Calculated properties

triclinic Sr2CuF8 (P-1)
functional: r2SCAN
valence band edge splitting ΔEv between spin channels: 0.10 eV
energy of the other spin channel's band edge above the conduction band minimum: 0.02 eV

Cs2Ru(NO)(C2O4)Cl3 (P-1)
functional: r2SCAN
elastic stiffness constant C24: 1.2 GPa
elastic stiffness constant C25: 0.3 GPa
elastic stiffness constant C26: 0.6 GPa
elastic stiffness constant C34: 3.5 GPa
elastic stiffness constant C35: 0.9 GPa
elastic stiffness constant C36: 0.4 GPa

Ca3MnCl8 (R-3m)
functional: r²SCAN+U+rVV10
mean atomic volume: 26 Å3/atom

Ag2In4BiSbTe4 (C222)
functional: PBE0
mean atomic volume: 35 Å3/atom

Ga5P4Sb (Cm), Pb substituting for Ga (site 3 of 5), 1 in 15
functional: r2SCAN
substitution energy E_sub: 2.3 eV

monoclinic Na3La2PaSe6 (C2/m)
functional: r²SCAN+rVV10
principal EFG component Vzz at the La site: 3.06 ×10²¹ V/m²
ηQ(La): 0.08
absolute value of eQV_zz/h at the lanthanum nucleus: 15.2 MHz
highest La NQR frequency: 3.27 MHz

monoclinic K2CdBiH (P21/m)
functional: r²SCAN shifted to the HSE06 gap + SOC
refractive index n along [010] at λ = 589 nm: 3.45
RI at 589 nm (vibration direction 35° from a): 2.94
refractive index at 17° from [001] at a wavelength of 589 nm: 3.50

monoclinic YAs3O9 (Cc), conduction electrons
functional: r²SCAN + SOC
900 K Seebeck coefficient when doped to 1e+18 carriers per cubic centimeter: -578 uV/K
900 K Seebeck coefficient when doped to 1e+19 carriers per cubic centimeter: -381 uV/K
900 K Seebeck coefficient when doped to 1e+20 carriers per cubic centimeter: -193 uV/K

tetragonal TiMnRh6 (P4/mmm)
functional: r2SCAN
elastic stiffness constant C11: 425 GPa
elastic stiffness constant C12: 92.5 GPa
elastic stiffness constant C13: 180 GPa
elastic stiffness constant C33: 345 GPa
elastic stiffness constant C44: 165 GPa
elastic stiffness constant C66: 83.1 GPa

HfSiTe (P4/nmm)
functional: r²SCAN + SOC
remark: The undoped crystal's own electrons and holes change the coefficient by 10 μV/K or more up to 10²¹ per cm³ at 300 K, up to 10²¹ at 600 K and up to 10²¹ at 900 K, and the second set's often at heavier doping and lower temperature too. Those values, of which some even have their sign reversed, hang on the overlap, and on giving electrons and holes the same relaxation time. r2SCAN can close a real gap. HSE06 gives these bands no gap
S (undoped, 300 K): -2 uV/K
S (undoped, 900 K): -4 uV/K

orthorhombic CsTi4Ge2Si2Te4 (Cmmm)
functional: r2SCAN
net spin moment: 0.0 μB/atom

orthorhombic Cs2SO4 (caesium sulphate) (Pnma), calcium incorporated on the cesium sublattice, 4c (0.33, 0.25, 0.91)
functional: DD-RSH-CAM
remark: further charges may be stable
(+/0) level relative to the valence band maximum: 8.29 eV
(+/0) level's depth below the conduction band minimum: 1.62 eV
(0/−) level relative to the valence band maximum: 9.06 eV
(0/−) level's depth below the conduction band minimum: 0.85 eV

Fm-3m KBr(100) on P42/mnm SnO2(110)
functional: r²SCAN+rVV10 with HSE06 band edges
Ev(KBr) - Ev(SnO2): 0.467 eV
Ec(KBr) - Ec(SnO2): 3.13 eV

trigonal W2MoS2Se2Te2 (P3m1), +3% (0001) biaxial strain
functional: r²SCAN+D3(BJ)
unit-cell edge length a: 3.419 angstrom
cell length c: 20.25 angstrom
ρ: 7.623 g/cm³
average nearest-neighbor distance: 2.575 angstrom
minimum distance from W to its nearest neighbors: 2.469 angstrom
longest W–neighbour distance in the first coordination sphere: 2.557 angstrom

tetragonal Zr2RuPdBi2 (I-42d)
functional: r2SCAN
electron–LO-phonon coupling constant αe: 0.303
binding energy of the electron polaron: 8.1 meV
electron-polaron mass m_pol: 0.74 mₑ
αh: 0.272
E_bind of the hole polaron: 7.3 meV
mean longitudinal optical phonon energy: 27 meV

rhombohedral Ho2GeI2 (R-3m)
functional: r²SCAN+rVV10 shifted to the HSE06 gap
remark: 4f levels left out
calculated onset energy in excess of the band gap Eg: 0.46 eV
energy at which direct absorption first reaches 10 per micrometre: 0.98 eV
direct absorption coefficient at 589 nm: 29 per μm
ideal solar conversion efficiency of a 0.5 micron thick PV cell without phonon-assisted absorption: 10.9 %

monoclinic Ba2YPuO6 (C2/m)
functional: r2SCAN
E_f: -3.4 eV/atom

orthorhombic YZn3 (Cmcm)
functional: r2SCAN
DOS at the Fermi level: 0.43 per eV per atom

hexagonal La3MgAlS7 (P63), magnesium antisite on the aluminum site
functional: DD-RSH-CAM
(+/−) level relative to the valence band maximum: 0.87 eV
(+/−) level's depth below the conduction band minimum: 2.88 eV

monoclinic Rb2ThCl4F2 (C2/m)
functional: r²SCAN+rVV10
ΔE_hull: 70 meV atom⁻¹
cohesive energy: 4.62 eV/atom
ρ: 3.97 g/cm³
SOC-corrected formation energy: -2.953 eV/atom

tetragonal NiRh4CuGa2 (P4/mmm)
functional: r2SCAN
number of electrons in occupied 4s states per Ga atom: 1.2
occupied Ga 4s band center relative to the Fermi level: -7.23 eV
number of electrons in occupied 4p states per Ga atom: 2.2
occupied Ga 4p band center relative to the Fermi level: -3.91 eV

hexagonal V4GaAlN2 (P-6m2)
functional: r2SCAN
logarithmic derivative of the magnetic moment with respect to volume: 5.65
bulk modulus of elasticity: 163 GPa

rhombohedral CdHg2Zn2Se5 (11-20) surface (R3m), 6.3 Å thick film
functional: PBEsol
specific surface energy: 0.3 J m-2

orthorhombic Ca2Rh2Zn (Immm)
functional: r2SCAN
principal EFG component Vzz at the Zn site: 9.09 ×10²¹ V/m²
ηQ(Zn): 0.48
absolute value of eQV_zz/h at the zinc nucleus: 26.8 MHz
highest Zn NQR frequency: 7.72 MHz